formula  symmetry  experiment  method  result
ReO₃  P6/mmm, #191  ReO3 (Pm-3m): density 7.43 g/cm³  r²SCAN  unit-cell parameter a 3.569 angstrom; cell parameter along the c axis 3.722 angstrom; ρ_calc 9.471 g/cc; average nearest-neighbour interatomic distance 1.961 angstrom; minimum atomic pair distance r_min 1.861 angstrom
YFrSe₂  R3̄m, #166  -  HSE  unit-cell parameter a 4.261 angstrom; cell parameter along the c axis 25.45 angstrom; ρ_calc 5.850 g/cc; average nearest-neighbour interatomic distance 3.090 angstrom; shortest bond length from Fr to its first coordination sphere 3.655 angstrom; maximum distance from Fr to its first-shell neighbors 3.655 angstrom